Calculated properties

| compound | symmetry | method | result |
|---|---|---|---|
| HfS2 | Fd-3m | PBE | conventional cell volume (Z = 16) 1118 Å³ |
| ZnCd3Te4 | R3m, #160 | PET-OMAD-S+D3(BJ) (machine-learned potential) | conventional cell volume (hexagonal axes) 754.4 Å³; number of formula units Z 3 |
| Ga3AsN2 | I-4m2, #119 | r2SCAN | conventional cell volume 174.7 Å³; number of formula units Z 2 |
| Ga2PSb | R3m | r2SCAN | conventional cell volume (hexagonal axes) 293.0 Å³; number of formula units Z 3 |